{"formula": "C19H18N2O", "sg": "P-1", "xc": "r2SCAN+rVV10", "convex hull distance ΔE_hull [meV/atom]": 178, "cohesive energy of the solid [eV per atom]": 5.08, "ρ_calc [g/cc]": 1.34}
{"formula": "Gd5Y11O24", "sg": "P1", "xc": "DFT (r2SCAN)", "convex hull distance ΔE_hull [meV/atom]": 1, "cohesive energy of the solid [eV per atom]": 7.16, "ρ_calc [g/cc]": 5.87}
{"formula": "Ag2Ga2TeSe3", "sg": "C2", "xc": "r2SCAN+rVV10", "convex hull distance ΔE_hull [meV/atom]": 12, "cohesive energy of the solid [eV per atom]": 3.33, "ρ_calc [g/cc]": 5.79, "ΔH_f (incl. SOC) [eV per atom]": -0.449}
{"formula": "Tl2MnBr4", "sg": "P21/m", "xc": "r2SCAN+U+rVV10", "convex hull distance ΔE_hull [meV/atom]": 49, "ρ_calc [g/cc]": 5.64, "ΔH_f (incl. SOC) [eV per atom]": -0.999}
{"formula": "CoTcO4Cl", "sg": "P-1", "xc": "r2SCAN+U+rVV10", "convex hull distance ΔE_hull [meV/atom]": 19, "ρ_calc [g/cc]": 3.97}
{"formula": "Na3Bi3USe8", "sg": "R-3m", "xc": "r2SCAN+rVV10", "convex hull distance ΔE_hull [meV/atom]": 16, "cohesive energy of the solid [eV per atom]": 3.55, "ρ_calc [g/cc]": 6.18, "ΔH_f (incl. SOC) [eV per atom]": -0.913}
{"formula": "Na5H29I2O24", "sg": "P-1", "xc": "r2SCAN+rVV10", "convex hull distance ΔE_hull [meV/atom]": 26, "cohesive energy of the solid [eV per atom]": 3.49, "ρ_calc [g/cc]": 2.30, "ΔH_f (incl. SOC) [eV per atom]": -1.078}
{"formula": "In3Ta3O6(BO3)2", "sg": "P-62m", "xc": "DFT (r2SCAN)", "convex hull distance ΔE_hull [meV/atom]": 117, "cohesive energy of the solid [eV per atom]": 6.31, "ρ_calc [g/cc]": 6.84, "ΔH_f (incl. SOC) [eV per atom]": -2.426}
{"formula": "K3PuP2S8", "sg": "P21/c", "xc": "r2SCAN+rVV10", "convex hull distance ΔE_hull [meV/atom]": 0.0, "cohesive energy of the solid [eV per atom]": 3.93, "ρ_calc [g/cc]": 3.18, "ΔH_f (incl. SOC) [eV per atom]": -1.193}
{"formula": "LiNpBr4", "sg": "Imma", "xc": "r2SCAN+rVV10", "convex hull distance ΔE_hull [meV/atom]": 69, "cohesive energy of the solid [eV per atom]": 3.89, "ρ_calc [g/cc]": 4.99, "ΔH_f (incl. SOC) [eV per atom]": -1.768}
{"formula": "C6H12N2S2", "sg": "P21/c", "xc": "r2SCAN+rVV10", "convex hull distance ΔE_hull [meV/atom]": 147, "cohesive energy of the solid [eV per atom]": 4.20, "ρ_calc [g/cc]": 1.50}
{"formula": "K5O2I", "sg": "Cmcm", "xc": "r2SCAN+rVV10", "convex hull distance ΔE_hull [meV/atom]": 87, "cohesive energy of the solid [eV per atom]": 2.74, "ρ_calc [g/cc]": 2.48, "ΔH_f (incl. SOC) [eV per atom]": -1.265}